Computed values

| Crystal | Functional | Remark | Result |
|---|---|---|---|
| interface of GaAs0.3125P0.5Sb0.1875 with GaSb0.0625P0.9375, strained to GaAs (001) | HSE06+SOC | - | electron barrier from the first layer into the second -0.205 eV; hole barrier from the first layer into the second 0.212 eV; calculated first layer's gap 1.519 eV; calculated second layer's gap 1.526 eV |
| interface of Ge with Ge0.96875Si0.03125, strained to Ge (001) | HSE06+SOC | - | electron barrier from the first layer into the second -0.00290 eV; hole barrier from the first layer into the second 0.0199 eV; calculated first layer's gap 0.716 eV; calculated second layer's gap 0.733 eV |
| interface of β-Ga1.25Al0.75O3 with β-Al0.5In0.25Ga1.25O3, strained to β-Al0.5In0.25Ga1.25O3 (−201) | a dielectric-dependent hybrid+SOC | - | electron barrier from the first layer into the second -0.243 eV; calculated first layer's gap 5.618 eV; calculated second layer's gap 5.127 eV |
| AlN/Al0.9375Ga0.0625N on AlN(0001) | HSE06+SOC | - | electron barrier from the first layer into the second -0.140 eV; calculated first layer's gap 5.64 eV; calculated second layer's gap 5.47 eV |
| interface of NaTaO3 with LaY0.5Al0.5O3, strained to SrTiO3 (001) | a dielectric-dependent hybrid+SOC | this method failed a lab check: barrier for electrons | electron barrier from the first layer into the second 2.43 eV |
| interface of In0.1875Ga0.8125As0.5625P0.4375 with In0.5Al0.3125Ga0.1875P, strained to GaAs (001) | HSE06+SOC | - | electron barrier from the first layer into the second 0.178 eV; hole barrier from the first layer into the second 0.498 eV; calculated first layer's gap 1.52 eV; calculated second layer's gap 2.20 eV |
| interface of GaAs with Ga0.3125Al0.6875P, strained to GaAs (001) | HSE06+SOC | - | electron barrier from the first layer into the second -0.176 eV; hole barrier from the first layer into the second 0.710 eV; calculated first layer's gap 1.304 eV; calculated second layer's gap 1.838 eV |
| interface of AlSb0.8125As0.1875 with Ga0.0625In0.9375As, strained to InAs (001) | HSE06+SOC | - | electron barrier from the first layer into the second -1.296 eV; hole barrier from the first layer into the second 0.100 eV; calculated first layer's gap 1.472 eV; calculated second layer's gap 0.277 eV |
| interface of Zn0.5Cd0.5S0.375Se0.625 with Zn0.625Cd0.1875Mg0.1875Se, strained to GaAs (001) | HSE06+SOC | - | electron barrier from the first layer into the second 0.307 eV; hole barrier from the first layer into the second -0.018 eV; calculated first layer's gap 1.967 eV; calculated second layer's gap 2.256 eV |
| InAs0.9375P0.0625/GaSb on InAs(001) | HSE06+SOC | - | electron barrier from the first layer into the second 0.873 eV; hole barrier from the first layer into the second -0.603 eV; calculated first layer's gap 0.340 eV; calculated second layer's gap 0.610 eV |
| interface of LaYO3 with Pb0.5Ba0.5ZrO3, strained to LaYO3 (001) | a dielectric-dependent hybrid+SOC | this method failed a lab check: barrier for electrons | electron barrier from the first layer into the second -1.880 eV |
| interface of Ge0.28125Si0.71875 with Ge, strained to Ge (001) | HSE06+SOC | - | electron barrier from the first layer into the second 0.546 eV; hole barrier from the first layer into the second -0.386 eV; calculated first layer's gap 0.556 eV; calculated second layer's gap 0.716 eV |
| interface of CdTe with Zn0.125Cd0.125Mg0.75S0.125Te0.875, strained to CdTe (001) | HSE06+SOC | - | electron barrier from the first layer into the second 0.594 eV; hole barrier from the first layer into the second 0.398 eV; calculated first layer's gap 1.27 eV; calculated second layer's gap 2.26 eV |
| In0.25Al0.1875Ga0.5625N/AlN on GaN(0001) | HSE06+SOC | - | electron barrier from the first layer into the second 1.82 eV; calculated first layer's gap 2.68 eV; calculated second layer's gap 5.08 eV |
| interface of AlSb with Ga0.1875Al0.8125Sb, strained to InAs0.875Sb0.125 (001) | HSE06+SOC | - | electron barrier from the first layer into the second 0.001 eV; hole barrier from the first layer into the second -0.086 eV; calculated first layer's gap 1.506 eV; calculated second layer's gap 1.422 eV |
| In0.375Ga0.625P/AlAs on AlAs(001) | HSE06+SOC | - | electron barrier from the first layer into the second -0.074 eV; hole barrier from the first layer into the second 0.149 eV; calculated first layer's gap 1.918 eV; calculated second layer's gap 1.992 eV |
| interface of Ge0.90625Si0.09375 with Mg0.75Cd0.25S, strained to GaAs (110) | HSE06+SOC | this method failed a lab check: barrier for electrons | electron barrier from the first layer into the second 0.0802 eV |
| interface of Ga0.625Al0.375As with AlP0.5625As0.4375, strained to In0.3125Ga0.6875P (001) | HSE06+SOC | - | electron barrier from the first layer into the second -0.479 eV; hole barrier from the first layer into the second 0.681 eV; calculated first layer's gap 1.822 eV; calculated second layer's gap 2.024 eV |
| interface of β-Ga1.5Al0.5O3 with β-Ga0.5Al1.5O3, strained to β-Al1.25Ga0.75O3 (010) | a dielectric-dependent hybrid+SOC | - | electron barrier from the first layer into the second 1.066 eV; calculated first layer's gap 5.708 eV; calculated second layer's gap 7.003 eV |
| Al0.9375Ga0.0625As0.8125P0.1875/In0.5Ga0.5P on GaAs(001) | HSE06+SOC | - | electron barrier from the first layer into the second 0.101 eV; hole barrier from the first layer into the second -0.117 eV; calculated first layer's gap 1.956 eV; calculated second layer's gap 1.940 eV |
| Hg0.0625Cd0.9375S0.6875Te0.3125/ZnTe on GaSb(001) | HSE06+SOC | - | electron barrier from the first layer into the second 1.248 eV; hole barrier from the first layer into the second -0.496 eV; calculated first layer's gap 1.207 eV; calculated second layer's gap 1.959 eV |
| interface of LaSc0.75Ga0.25O3 with BaTiO3, strained to LaSc0.75Ga0.25O3 (001) | a dielectric-dependent hybrid+SOC | this method failed a lab check: barrier for electrons | electron barrier from the first layer into the second -2.894 eV |
| interface of Si0.59375Ge0.28125Sn0.125 with Ge0.78125Si0.21875, strained to Ge (001) | HSE06+SOC | - | electron barrier from the first layer into the second 0.217 eV; hole barrier from the first layer into the second -0.165 eV; calculated first layer's gap 0.761 eV; calculated second layer's gap 0.813 eV |
| interface of Ge0.0625Si0.9375 with Ge0.3125Si0.6875, strained to Si (001) | HSE06+SOC | - | electron barrier from the first layer into the second 0.084 eV; hole barrier from the first layer into the second -0.261 eV; calculated first layer's gap 1.073 eV; calculated second layer's gap 0.896 eV |
| interface of Mg0.0625Cd0.9375S with Hg0.6875Zn0.3125S0.25Se0.75, strained to InP (001) | HSE06+SOC | - | electron barrier from the first layer into the second -0.835 eV; hole barrier from the first layer into the second -0.851 eV; calculated first layer's gap 2.203 eV; calculated second layer's gap 0.516 eV |
| In0.0625Al0.125Ga0.8125As0.75P0.25/In0.5625Ga0.4375As0.8125P0.1875 on GaAs(001) | HSE06+SOC | - | electron barrier from the first layer into the second -0.467 eV; hole barrier from the first layer into the second -0.248 eV; calculated first layer's gap 1.60 eV; calculated second layer's gap 0.889 eV |
| interface of Ge0.4375Si0.5625 with Ge0.84375Si0.15625, strained to Ge (001) | HSE06+SOC | - | electron barrier from the first layer into the second 0.424 eV; hole barrier from the first layer into the second -0.220 eV; calculated first layer's gap 0.640 eV; calculated second layer's gap 0.844 eV |
| interface of In0.0625Al0.25Ga0.6875As with In0.0625Al0.25Ga0.6875As0.9375Sb0.0625, strained to GaAs (001) | HSE06+SOC | - | electron barrier from the first layer into the second -0.0156 eV; hole barrier from the first layer into the second -0.114 eV; calculated first layer's gap 1.55 eV; calculated second layer's gap 1.42 eV |
| interface of Mg0.25Cd0.75Te with InSb, strained to In0.75Al0.25Sb (110) | HSE06+SOC | this method failed a lab check: barrier for electrons | electron barrier from the first layer into the second -0.577 eV |
| In0.375Ga0.625As0.375P0.625/Al0.4375Ga0.5625As on GaAs(001) | HSE06+SOC | - | electron barrier from the first layer into the second 0.351 eV; hole barrier from the first layer into the second 0.005 eV; calculated first layer's gap 1.560 eV; calculated second layer's gap 1.916 eV |
| interface of KSb0.75Ta0.25O3 with La0.5Bi0.5Al0.25Lu0.75O3, strained to KSb0.75Ta0.25O3 (001) | a dielectric-dependent hybrid+SOC | this method failed a lab check: barrier for electrons | electron barrier from the first layer into the second 2.326 eV |
| interface of KNbO3 with SrSn0.75Hf0.25O3, strained to KNbO3 (001) | a dielectric-dependent hybrid+SOC | this method failed a lab check: barrier for electrons | electron barrier from the first layer into the second 1.940 eV |